Calculated properties

With HSE06, we obtain for O vacancy in Sr6YRh(BO3)6 (R-3) (site 18f at 0.01 0.26 0.19) (remark: further charges may be stable) a (+/2+) level relative to the valence band maximum of 2.10 eV, a (+/2+) level's depth below the conduction band minimum of 2.29 eV, a (0/+) level relative to the valence band maximum of 4.24 eV and a (0/+) level's depth below the conduction band minimum of 0.15 eV.

Calculations on ordered K1.5Na0.5S (Ibam) with r2SCAN+rVV10 yield an electric field gradient Vzz at Na of -0.163 ×10²¹ V/m², a η of the EFG at Na of 0.40, a magnitude of the Na quadrupole coupling constant of 0.411 MHz, a highest NQR transition frequency for Na of 0.211 MHz, an electric field gradient Vzz at S of 1.47 ×10²¹ V/m² and a η of the EFG at S of 0.96.

Calculations on Rh3PdZn4 (P4/mmm) with r2SCAN yield a bare intraband plasma frequency ħω_p of 5.97 eV, a smallest principal Drude plasma energy ħω_p of 5.19 eV, a lowest plasmon energy ħω_pl of 19.08 eV, a plasmonic figure of merit −ε′/ε″ at 633 nm of 0.15, an opaque-surface solar absorptance α_sol of 37 % and a light transmittance τv of a 10 nm layer of 28 %.

Calculations on a C-on-N substitution in YAl7N8 (Cm) (lattice site 2a (0.7 0 0.01), growth environment most favourable for its incorporation) with r2SCAN with HSE06 band edges (remark: further charges may be stable) yield a defect formation energy at the valence band maximum (q = +3) of 0.13 eV, a defect formation energy at the valence band maximum (q = +2) of 0.51 eV, a defect formation energy at the valence band maximum (q = +1) of 0.72 eV, a defect formation energy at the valence band maximum (q = 0) of 1.65 eV and a defect formation energy at the valence band maximum (q = -1) of 3.02 eV.

Calculations on a neutral Cr vacancy in Cr5Ge3 (I4/mcm) (site 4b at 0 0.5 0.25, Cr-rich) with r2SCAN yield an E_f of 0.44 eV.

Calculations on HfRhAu (P4/nmm) with r2SCAN yield a position of the reflectivity dip of 630 nm and a reflectivity at the dip wavelength of 36 %.

Calculations on CoPt3 (Pm-3m) (+1.5% biaxial strain in the (001) plane) with PBEsol+DMFT yield a max. long-lived d moment (PM state) of 1.789 Bohr magnetons and a maximum instantaneous local moment of a d shell of 1.990 Bohr magnetons.

With revTPSS, we obtain for ordered In0.25Ga0.75As0.25Sb0.75 (P3m1) (keeping the InGa3PSb3 lattice) a density of states within about 0.2 eV of the Fermi energy of 0.060 states/eV per atom.

Calculations on C2/c Y2GeO5(10-1) on P21/c Ag2SiS3(001) with r2SCAN+rVV10 with HSE06 band edges yield a VBM of Y2GeO5 relative to Ag2SiS3 of -1.98 eV and a CBM of Y2GeO5 relative to Ag2SiS3 of 1.37 eV.

Calculations on Li2CuIBr2 (Cmc21) with r2SCAN+rVV10 yield an energy above hull (E_hull) of 68 meV per atom, an atomization energy per atom of 3.12 eV per atom, a calculated density of 3.94 g/cc and an energy of formation including the spin-orbit interaction of -1.147 eV per atom.

With PBEsol, we obtain for VFe2 (Immm) (remark: doubtful) a cell volume per atom of 11.4 Å³/atom.

Calculations on UTeO5 (Pbcm) with r2SCAN+rVV10 yield an electron effective mass of 31.00 m_0.

Calculations on MgNiPt2 (Cmmm) with r2SCAN yield a real part ε1 of the complex permittivity for 633 nm light of -7.6 and an Im(ε) at 633 nm of 19.

Calculations on LaPd2Ga (R-3m) with HSE06 yield an elastic modulus C13 of 60.99 GPa, an elastic modulus C33 of 113.2 GPa, an elastic modulus C44 of 23.57 GPa, a ν_VRH of 0.346, a vL (polycrystal) of 3.908 km s⁻¹ and an aggregate shear-wave velocity VS of 1.896 km s⁻¹.

With HSE06, we obtain for NbMnAl (P63/mmc) (antiferromagnetic order between adjacent (11-20) planes) a theoretical energy band gap of 0.00 eV.

With the study of a defect (r2SCAN, against HSE06's band edges), we obtain for a Ga interstitial defect in ordered ZnSe0.75S0.25 (R3m) a defect formation energy for a midgap Fermi level, minimized over the allowed atomic chemical potentials of 2.47 eV and a midgap interstitial formation energy E_form relative to the elemental phase of 2.47 eV.

Calculations on La2PdGa3 (Fmmm) with r2SCAN (remark: metallic, and in good metals electrons carry most of the heat) yield a longitudinal sound velocity vL of 3.74 km s⁻¹, a transverse speed of sound of 1.70 km s⁻¹, a mean acoustic wave velocity of 1.92 km s⁻¹, a Debye temperature (ΘD) of 200 K and a minimum lattice thermal conductivity of 0.48 W/m·K.

Calculations on WRu3Al2 (P4/mmm) (-2% biaxial strain in the (100) plane) with r2SCAN yield a lattice constant c of 8.931 Å, a calculated density of 11.04 g/cc, a mean nearest-neighbour (NN) spacing of 2.585 Å, a shortest Al–neighbor distance in the first coordination shell of 2.546 Å, a longest Al bond length in the first coordination shell of 3.083 Å and a perpendicular strain ε⊥ along the (100) normal of 2.240 %.

With PBEsol, we obtain for LaIn (Cmcm) a lowest zone-center optical phonon frequency (negative if imaginary) of 51.14 1/cm.

Calculations on Ta7Ir6 (R-3m) with r2SCAN yield a shear modulus G of 135 GPa, a modulus of elasticity of 351 GPa, a Poisson's ratio ν of 0.29, a calculated density of 18.8 g/cc, a bulk modulus (K) of 284 GPa and a universal anisotropy index (5G_V/GR + KV/KR − 6) of 0.30.

With r2SCAN, we obtain for BaPt4As6 (C2/c) (temperature: 300 K) a frequency at 50% cumulative lattice thermal conductivity for 100 nm grains of 63 1/cm and a frequency at 90% cumulative lattice thermal conductivity for 100 nm grains of 129 1/cm.

Calculations on the In(101)–BeO(10−10) interface with r2SCAN+rVV10 with HSE06 band edges yield an n-SBH of 5.03 eV.

Calculations on the In2TiO5 (101) surface (Pnma) (terminated by TiO2 over InO, from the bulk band edges) with r2SCAN yield a CBM depth below vacuum of 4.30 eV.

With r2SCAN, we obtain for Co8Pd (I4/mmm) a CIE 1976 lightness of 84.

Calculations on TiTa2W (P4/mmm) with r2SCAN yield a C11 of 301 GPa, a C12 of 142 GPa, a C13 of 152 GPa, a C33 of 286 GPa, a C44 of 70.1 GPa and a C66 of 71.2 GPa.

Calculations on Fe2WSi (P4/mmm) with r2SCAN yield a Fe-3d N(EF) per eV per Fe atom of 0.29, a W-5d N(EF) per eV per W atom of 0.24 and a Si-3p N(EF) per eV per Si atom of 0.068.

Calculations on Ba8AgO2 (C2/c) with r2SCAN+rVV10 yield a NN Ba–O separation of 2.46 Å and a NN Ba–Ag separation of 3.33 Å.

Calculations on La2PtAl3 (R-3m) with r2SCAN yield an Al 3p orbital occupancy per atom of 2.1 and an aluminum 3p band centre (filled states only, Fermi level at zero) of -2.88 eV.

With r2SCAN with HSE06 band edges, we obtain for a missing N atom in chalcopyrite CaGeN2 (remark: The perfect crystal gains by a distortion that a defect or a carrier set off in another calculation, so it is probably unstable at 0 K, and these numbers are for the undistorted form) a ZPL energy for hole capture by the 0 charge state of 2.32 eV, a reorganisation energy λ for hole capture by a centre of charge 0 of 0.86 eV, a ⟨ħω⟩ (h⁺ capture, initial q = 0) of 49 meV, a HR factor S, lower limit (h⁺ capture, charge state 0) of 17.6, a classical hole capture barrier (q = 0) of 0.61 eV and a peak photon energy emitted if hole capture by the 0 charge state is radiative of 1.46 eV.

With TM, we obtain for Rb2AuCl (Cmcm) (ε_[010] = -1.2%, uniaxial) a cell volume per atom of 35.2 Å³/atom.

With r2SCAN, we obtain for a random alloy of Cr0.75Ti0.25N (Fm-3m) a formation enthalpy of -1.09 eV per atom.

With r2SCAN+U+rVV10, we obtain for Rb2VCl4 (I4/mmm) a net magnetization of 0.00 μB per atom.